First-principles data

HSE06 hybrid DFT run on LaYMgSiO6 in P21 finished: formation energy = -3.26 eV/atom
r2SCAN meta-GGA run on O2PdRh delafossite finished: energy below which phonons contribute half of the electrical resistivity at 77 K = 12 meV
r2SCAN meta-GGA run on SiGe in Pnnm finished: mean atomic volume = 21.3 A^3/atom
r2SCAN+D3(BJ) run on C14H12Ag2F6N4O4 in P-1, No. 2 finished: a-axis lattice constant = 6.609 Å, b-axis length = 7.696 Å, cell length c = 8.500 Å, theoretical density = 2.424 g/cm^3, average nearest-neighbour interatomic distance = 1.227 Å
HSE06 hybrid DFT run on ordered Sc0.5Al0.5N in R3m, No. 160 finished: calculated bandgap = 3.93 eV
r2SCAN meta-GGA run on B2RuY in Pnma, No. 62 finished: elastic modulus c44 = 137 GPa, elastic modulus c55 = 123 GPa, elastic modulus c66 = 92.7 GPa
r2SCAN meta-GGA run on CaCu3Mg2 in P6_3/mmc, No. 194 finished: bulk resistivity times mean free path along the axis where the product is largest = 14.0 ×10⁻¹⁶ Ω m²
r2SCAN meta-GGA run on SrPdGaAl in R3m finished: main component Vzz of the EFG tensor at Al = 3.18 ×10²¹ V/m², asymmetry parameter η of the Al EFG tensor = 0.00, magnitude of CQ(Al) = 11.3 MHz, Al NQR frequency ν_NQR (highest line) = 3.38 MHz